Computed values

DFT-r2SCAN run on Ba2Au4In2Ga (space group I4/mmm) finished: atomic volume = 26.1 Å^3/atom